With r2SCAN meta-GGA, we obtain for Al3In3Sb5As (space group P3m1, No. 156) (remark: without LO-TO splitting) a top optical phonon of 346 cm⁻¹.